At the r2SCAN+rVV10 level, Cs2CuAs in Cmcm shows an electron effective mass of 0.42 m_e.
According to hybrid DFT (HSE06), the ordered AgInSe0.5S1.5 (110) surface in C2, no. 5 (outermost layer S, subsurface In, from the bulk band edges) has a surface ionization energy of 6.42 eV.